Calculated properties

| compound | space group | method | result |
|---|---|---|---|
| C₉GdHf₁₆N₃₆Ta | P3, No. 143 | r2SCAN meta-GGA | crystallographic density D_x 8.12 g/cm3; energy above the convex hull of competing phases 14 meV/atom; cohesion energy 6.89 eV/atom |
| B₄Co₁₁Ho₃ | P6/mmm, No. 191 | r2SCAN meta-GGA | mean Bader basin volume V_Bader of Ho 14.3 Å³; mean Bader basin volume V_Bader of Co 12.1 Å³; mean Bader basin volume V_Bader of B 8.3 Å³ |